| compound | space group | system | functional | result |
|---|---|---|---|---|
| Sn₂MnLa₆S₁₄ | P3, trigonal | at 600 kelvin | r²SCAN | wavenumber below which modes carry 50% of the heat in a polycrystal with 100 nm grains 35 cm⁻¹; wavenumber below which modes carry 90% of the heat in a polycrystal with 100 nm grains 70 cm⁻¹ |
| Sc₂Si₃O₉ | P-1, triclinic | - | HSE | computed band gap Eg 6.5 eV |
| tetragonal BaS₃(101) on top of tetragonal PdSe(110) | - | - | r²SCAN+rVV10 | dipole potential step across the interface -0.816 eV |
| KBO2 | R-3c | holes | HSE06 with spin–orbit coupling | (S²σ/τ)_max at T = 300 K 6.2 ×10¹⁰ W/(m K² s); (S²σ/τ)_max at T = 600 K 7.8 ×10¹⁰ W/(m K² s); (S²σ/τ)_max at T = 900 K 7.2 ×10¹⁰ W/(m K² s) |